Simulation summary

Within r²SCAN+rVV10, KSn2I5 in I4/mcm is found to have a conventional cell volume of 1207 Å³ and a number of atoms in the cell of 32.
Within vdW-DF-cx, CdMg₂O₆Zn₃ in Cm, No. 8 is found to have a cell volume (24 atoms) of 307.3 Å³ and a volume per atom of 12.81 Å³.
Co₁₂P₇Zr₂ in P6̄, No. 174 was studied in r²SCAN, where its cell volume equals 239.6 Å³ and its number of formula units Z equals 1.
Mn₅Rh₇Te₂ in R3̄m, No. 166 was studied in r²SCAN, where its cell volume (hexagonal axes, Z = 3) equals 635.0 Å³.
BiCa₃Te in Cmce, No. 64 was studied in r²SCAN+rVV10, where its cell volume V equals 1303 Å³ and its number of formula units Z equals 8.
Al₃Mn₅ in I4/mcm, No. 140 was studied in r²SCAN, where its unit-cell volume (32 atoms) equals 474.2 Å³.
Co₂Mg₃Y₂ in C2/m, No. 12 was studied in MACE-MPA-0 (machine-learned potential), where its volume of the conventional unit cell equals 293.7 Å³, its number of formula units Z equals 2 and its volume per atom equals 20.98 Å³.
Within rev-vdW-DF2, Se₅TeTi₃ in P31m, No. 157 is found to have a volume of the unit cell of 207.8 Å³ and a number of formula units Z of 1.
Within MACE-MPA-0 (machine-learned potential), GeO₈Si₂Zr in R3m, No. 160 is found to have a unit cell volume (hexagonal axes, 36 atoms) of 773.1 Å³.
In2GaAlAs4 in Cm was studied in r²SCAN, where its unit-cell volume (16 atoms) equals 407.7 Å³.
Within r²SCAN, PdPt₄ in Immm, No. 71 is found to have a unit cell volume (10 atoms) of 152.2 Å³ and a volume per atom of 15.22 Å³.
Within PET-OMat-S (machine-learned potential), Cd₂HgSe₃ in I4̄m2, No. 119 is found to have a unit cell volume (Z = 2) of 362.6 Å³ and a volume per atom of 30.21 Å³.
Within r²SCAN+rVV10, AsBrCu₂O₄ in P2₁/m, No. 11 is found to have a cell volume V of 229.6 Å³ and a number of atoms in the cell of 16.
GeHf₅N₈ in Pm, No. 6 was studied in PET-MAD-S 1.6 (machine-learned potential), where its unit cell volume (Z = 1) equals 213.1 Å³.
Within GGA-PBEsol, calcium scandate in Fd3̄m, No. 227 is found to have a cell volume V (56 atoms) of 734.2 Å³.
Within r²SCAN, MgZrSb in I4/mmm is found to have a unit cell volume (12 atoms) of 282.0 Å³ and a volume per atom of 23.50 Å³.